HSE06+D3 predicts that Pd₃P₄S₂ (P2₁/c, No. 14) has a conventional cell volume of 302.6 Å³ and a number of formula units Z of 2.
DFT-r2SCAN predicts that NaLaRu₄As₄ (P4mm, No. 99) has a conventional cell volume (Z = 1) of 179.9 Å³.
DFT-HSE06 gives LiCo2GaSe4 (I-42m) a conventional cell volume (Z = 2) of 366.3 Å³ and a volume per atom of 22.90 Å³.
DFT-r2SCAN predicts that Sc3Cu4Ge4 (Immm) has a conventional cell volume of 346.3 Å³ and a number of atoms in the cell of 22.